DFT results

[r2SCAN] intermetallic Ti2MoAl (Fm-3m, #225): unit cell volume = 254.1 Å³, number of formula units Z = 4